DFT results

We ran DFT-r2SCAN on Co₃Al₂Si in P4/mmm and found that its formation energy relative to the convex hull is 10 meV per atom, its atomisation energy per atom is 4.86 eV atom⁻¹, its electronic density of states at the Fermi level N(EF) is 0.34 per eV per atom, its unrenormalized Sommerfeld coefficient γ0 is 4.80 mJ/(mol K²) and its D_calc is 6.50 g/cm^3.

When Ni₁₄SnSb in P4/mmm is calculated with DFT-r2SCAN, the formation energy relative to the convex hull is 50 meV per atom, the atomisation energy per atom is 4.45 eV atom⁻¹, the electronic density of states at the Fermi level N(EF) is 0.95 per eV per atom, the unrenormalized Sommerfeld coefficient γ0 is 35.8 mJ/(mol K²), the D_calc is 9.51 g/cm^3 and the formation energy per atom including spin-orbit coupling is -0.015 eV atom⁻¹.

We ran r2SCAN+rVV10 on Ag₂InTe₃ in Cc and found that its formation energy relative to the convex hull is 56 meV per atom, its atomisation energy per atom is 2.93 eV atom⁻¹, its electronic density of states at the Fermi level N(EF) is 0.47 per eV per atom, its unrenormalized Sommerfeld coefficient γ0 is 6.60 mJ/(mol K²), its D_calc is 6.11 g/cm^3 and its formation energy per atom including spin-orbit coupling is -0.182 eV atom⁻¹.

When MnAmSe₃ in Cmcm is calculated with DFT-r2SCAN, the formation energy relative to the convex hull is 30 meV per atom, the atomisation energy per atom is 3.91 eV atom⁻¹, the electronic density of states at the Fermi level N(EF) is 0.73 per eV per atom, the unrenormalized Sommerfeld coefficient γ0 is 8.55 mJ/(mol K²), the D_calc is 7.93 g/cm^3 and the formation energy per atom including spin-orbit coupling is -1.304 eV atom⁻¹.

We ran DFT-r2SCAN on Y₂PtZn in P2₁/m and found that its formation energy relative to the convex hull is 0.0 meV per atom, its atomisation energy per atom is 4.73 eV atom⁻¹, its electronic density of states at the Fermi level N(EF) is 0.74 per eV per atom, its unrenormalized Sommerfeld coefficient γ0 is 7.04 mJ/(mol K²), its D_calc is 8.04 g/cm^3 and its formation energy per atom including spin-orbit coupling is -0.879 eV atom⁻¹.

When Y₄SiBr₆ in Pbam is calculated with r2SCAN+rVV10, the formation energy relative to the convex hull is 0.0 meV per atom, the atomisation energy per atom is 4.64 eV atom⁻¹, the electronic density of states at the Fermi level N(EF) is 0.31 per eV per atom, the unrenormalized Sommerfeld coefficient γ0 is 8.0 mJ/(mol K²) and the D_calc is 3.93 g/cm^3.

We ran DFT-r2SCAN on Ti3Rh4Ga in Pmma and found that its formation energy relative to the convex hull is 47 meV per atom, its atomisation energy per atom is 5.67 eV atom⁻¹, its electronic density of states at the Fermi level N(EF) is 0.75 per eV per atom, its unrenormalized Sommerfeld coefficient γ0 is 14.24 mJ/(mol K²) and its D_calc is 8.99 g/cm^3.

When Sc₂MgNi in P4/mmm is calculated with DFT-r2SCAN, the formation energy relative to the convex hull is 13 meV per atom, the atomisation energy per atom is 3.87 eV atom⁻¹, the electronic density of states at the Fermi level N(EF) is 0.73 per eV per atom, the unrenormalized Sommerfeld coefficient γ0 is 6.84 mJ/(mol K²) and the D_calc is 3.65 g/cm^3.

We ran DFT-r2SCAN on BiU₃N₄ in P4/mmm and found that its formation energy relative to the convex hull is 0.0 meV per atom, its atomisation energy per atom is 6.23 eV atom⁻¹, its electronic density of states at the Fermi level N(EF) is 0.33 per eV per atom, its unrenormalized Sommerfeld coefficient γ0 is 6.16 mJ/(mol K²), its D_calc is 11.94 g/cm^3 and its formation energy per atom including spin-orbit coupling is -1.564 eV atom⁻¹.

We ran DFT-r2SCAN on LiPa2Pt3 in C2/m and found that its formation energy relative to the convex hull is 0.0 meV per atom, its atomisation energy per atom is 6.20 eV atom⁻¹, its electronic density of states at the Fermi level N(EF) is 0.88 per eV per atom, its unrenormalized Sommerfeld coefficient γ0 is 12.48 mJ/(mol K²), its D_calc is 15.02 g/cm^3 and its formation energy per atom including spin-orbit coupling is -0.996 eV atom⁻¹.

We ran DFT-r2SCAN on Y₃Ni₇P₄ in C2/m and found that its formation energy relative to the convex hull is 74 meV per atom, its atomisation energy per atom is 5.11 eV atom⁻¹, its electronic density of states at the Fermi level N(EF) is 0.55 per eV per atom, its unrenormalized Sommerfeld coefficient γ0 is 18.1 mJ/(mol K²) and its D_calc is 6.81 g/cm^3.

We ran DFT-r2SCAN on MgZr₃Co₂ in P4/mmm and found that its formation energy relative to the convex hull is 48 meV per atom, its atomisation energy per atom is 4.88 eV atom⁻¹, its electronic density of states at the Fermi level N(EF) is 0.55 per eV per atom, its unrenormalized Sommerfeld coefficient γ0 is 7.86 mJ/(mol K²) and its D_calc is 6.22 g/cm^3.

When Y4C2BiSb in P-6m2 is calculated with DFT-r2SCAN, the formation energy relative to the convex hull is 94 meV per atom, the atomisation energy per atom is 5.34 eV atom⁻¹, the electronic density of states at the Fermi level N(EF) is 0.29 per eV per atom, the unrenormalized Sommerfeld coefficient γ0 is 5.52 mJ/(mol K²), the D_calc is 6.56 g/cm^3 and the formation energy per atom including spin-orbit coupling is -0.768 eV atom⁻¹.

When Nb₂FeRu₅B₂ in P4/mbm is calculated with DFT-r2SCAN, the formation energy relative to the convex hull is 0.0 meV per atom, the atomisation energy per atom is 6.59 eV atom⁻¹, the electronic density of states at the Fermi level N(EF) is 0.43 per eV per atom, the unrenormalized Sommerfeld coefficient γ0 is 10.1 mJ/(mol K²) and the D_calc is 10.05 g/cm^3.

We ran DFT-r2SCAN on ScPd4Zn3 in R-3m and found that its formation energy relative to the convex hull is 18 meV per atom, its atomisation energy per atom is 3.79 eV atom⁻¹, its electronic density of states at the Fermi level N(EF) is 0.47 per eV per atom, its unrenormalized Sommerfeld coefficient γ0 is 8.88 mJ/(mol K²) and its D_calc is 9.35 g/cm^3.

We ran DFT-r2SCAN on Tm₅Co₄Ge₁₀ in P4/mbm and found that its formation energy relative to the convex hull is 0.0 meV per atom, its electronic density of states at the Fermi level N(EF) is 0.44 per eV per atom, its unrenormalized Sommerfeld coefficient γ0 is 19.8 mJ/(mol K²) and its D_calc is 9.20 g/cm^3.

We ran DFT-r2SCAN on Y₂Cu₂In₃ in C2/m and found that its formation energy relative to the convex hull is 64 meV per atom, its atomisation energy per atom is 3.74 eV atom⁻¹, its electronic density of states at the Fermi level N(EF) is 0.35 per eV per atom, its unrenormalized Sommerfeld coefficient γ0 is 5.88 mJ/(mol K²) and its D_calc is 7.21 g/cm^3.

When La₈Te₄SeS₃ in R3̄m is calculated with r2SCAN+rVV10, the formation energy relative to the convex hull is 4 meV per atom, the atomisation energy per atom is 5.61 eV atom⁻¹, the electronic density of states at the Fermi level N(EF) is 0.32 per eV per atom, the unrenormalized Sommerfeld coefficient γ0 is 12.0 mJ/(mol K²), the D_calc is 6.27 g/cm^3 and the formation energy per atom including spin-orbit coupling is -2.123 eV atom⁻¹.

When BaSbP in P2₁/m is calculated with r2SCAN+rVV10, the formation energy relative to the convex hull is 37 meV per atom, the atomisation energy per atom is 3.78 eV atom⁻¹, the electronic density of states at the Fermi level N(EF) is 0.31 per eV per atom, the unrenormalized Sommerfeld coefficient γ0 is 2.16 mJ/(mol K²), the D_calc is 5.26 g/cm^3 and the formation energy per atom including spin-orbit coupling is -0.930 eV atom⁻¹.

When Mn₃Fe₂ in R3̄m is calculated with DFT-r2SCAN, the formation energy relative to the convex hull is 157 meV per atom, the atomisation energy per atom is 3.65 eV atom⁻¹, the electronic density of states at the Fermi level N(EF) is 0.74 per eV per atom, the unrenormalized Sommerfeld coefficient γ0 is 8.70 mJ/(mol K²) and the D_calc is 6.80 g/cm^3.

We ran DFT-r2SCAN on ScCu₄Au in F4̄3m and found that its formation energy relative to the convex hull is 0.0 meV per atom, its atomisation energy per atom is 4.17 eV atom⁻¹, its electronic density of states at the Fermi level N(EF) is 0.54 per eV per atom, its unrenormalized Sommerfeld coefficient γ0 is 7.68 mJ/(mol K²), its D_calc is 10 g/cm^3 and its formation energy per atom including spin-orbit coupling is -0.339 eV atom⁻¹.

We ran DFT-r2SCAN on Li₂PtIn in F4̄3m and found that its formation energy relative to the convex hull is 0.0 meV per atom, its atomisation energy per atom is 3.44 eV atom⁻¹, its electronic density of states at the Fermi level N(EF) is 0.34 per eV per atom, its unrenormalized Sommerfeld coefficient γ0 is 3.20 mJ/(mol K²), its D_calc is 8.49 g/cm^3 and its formation energy per atom including spin-orbit coupling is -0.613 eV atom⁻¹.

We ran DFT-r2SCAN on Co₅Al₂SiB₂ in P4/mbm and found that its formation energy relative to the convex hull is 13 meV per atom, its atomisation energy per atom is 5.20 eV atom⁻¹, its electronic density of states at the Fermi level N(EF) is 0.31 per eV per atom, its unrenormalized Sommerfeld coefficient γ0 is 7.2 mJ/(mol K²) and its D_calc is 6.78 g/cm^3.

When V6CrRu in Cmmm is calculated with DFT-r2SCAN, the formation energy relative to the convex hull is 26 meV per atom, the atomisation energy per atom is 4.89 eV atom⁻¹, the electronic density of states at the Fermi level N(EF) is 1.10 per eV per atom, the unrenormalized Sommerfeld coefficient γ0 is 20.64 mJ/(mol K²) and the D_calc is 7.38 g/cm^3.